Calculated properties

Task: estimate the PBEsol result for cesium silver indium chloride double perovskite.
Answer: unit cell volume 1119 Å³ and number of atoms in the cell 40

Q: What does PBEsol give for TaRhPt (P6₃/mmc, #194)?
A: The unit cell volume (6 atoms) is 91.96 Å³.

Q: What does r2SCAN+rVV10 give for lithium yttrium bromide (Li₃YBr₆) (C2/m, #12)?
A: The unit cell volume is 512.2 Å³ and the number of formula units Z is 2.

Q: What does MACE-MPA-0 (machine-learned potential) give for TiMoSi₄ (Cmme, #67)?
A: The unit cell volume (24 atoms) is 325.9 Å³ and the volume per atom is 13.58 Å³.

Q: What does HSE06 give for orthorhombic ZnSiN2 (Pna21)?
A: The unit cell volume (16 atoms) is 164.9 Å³.

Q: What does LDA give for NbV₂Al₃ (C2/m, #12)?
A: The unit cell volume (Z = 2) is 172.5 Å³ and the volume per atom is 14.37 Å³.

Q: What does r2SCAN give for Ra2YMoO6 (Fm-3m)?
A: The unit cell volume is 608.7 Å³ and the number of atoms in the cell is 40.

Task: estimate the PBEsol result for Zr₃NbAl₂C₂ (P-6m2, #187).
Answer: unit cell volume (16 atoms) 259.8 Å³ and volume per atom 16.24 Å³

Task: estimate the PBE result for NaAlSi (P4/nmm, #129).
Answer: unit cell volume (Z = 2) 125.9 Å³

Q: What does r2SCAN give for Fe5Al2Si (I4/mmm)?
A: The unit cell volume (Z = 2) is 189.8 Å³.

Task: estimate the r2SCAN+rVV10 result for Tl₄SiS₄ (I-4, #82).
Answer: unit cell volume 482.4 Å³ and number of atoms in the cell 18

Task: estimate the HSE06+D3 result for Al₂H₂FBr₃ (P3m1, #156).
Answer: unit cell volume (Z = 1) 125.9 Å³ and volume per atom 15.73 Å³

Q: What does PBEsol give for SnTaNbS₄O₂ (Cm, #8)?
A: The unit cell volume is 347.9 Å³ and the number of atoms in the cell is 18.

Q: What does r2SCAN give for Sr₃Cu₂In₃ (Cmcm, #63)?
A: The unit cell volume (Z = 4) is 891.8 Å³ and the volume per atom is 27.87 Å³.

Task: estimate the MS-B86bl result for W2AgCuAl8 (P312).
Answer: unit cell volume 184.4 Å³ and number of atoms in the cell 12

Task: estimate the PET-MAD-S 1.6+D3(BJ) (machine-learned potential) result for Zn₂STe (I-42d, #122).
Answer: unit cell volume 372.2 Å³ and number of formula units Z 4

Q: What does r2SCAN+rVV10 give for Zr₃N₂I₄ (P3m1, #156)?
A: The unit cell volume (9 atoms) is 217.8 Å³ and the volume per atom is 24.20 Å³.

Q: What does r2SCAN give for SrTl₂As₂ (C2/m, #12)?
A: The unit cell volume is 302.8 Å³ and the number of atoms in the cell is 10.

Task: estimate the r2SCAN result for ZrNi₂Zn (Fm-3m, #225).
Answer: unit cell volume (Z = 4) 221.3 Å³

Q: What does SevenNet-l3i5 (machine-learned potential) give for delafossite PdCoO₂?
A: The unit cell volume (hexagonal axes) is 138.4 Å³, the number of formula units Z is 3 and the volume per atom is 11.53 Å³.

Task: estimate the PBEsol result for Ni2GeSi (Pmc21).
Answer: unit cell volume 99.75 Å³ and number of formula units Z 2

Task: estimate the SG4 result for K₂InF₅ (P4/mmm, #123).
Answer: unit cell volume 162.1 Å³ and number of formula units Z 1

Q: What does r2SCAN give for Ba₄TeSI₂ (Imma, #74)?
A: The unit cell volume is 1292 Å³, the number of formula units Z is 4 and the volume per atom is 40.36 Å³.

Task: estimate the PBEsol result for VSiO₃ (C2/c, #15) (remark: not the ground state).
Answer: unit cell volume (40 atoms) 416.6 Å³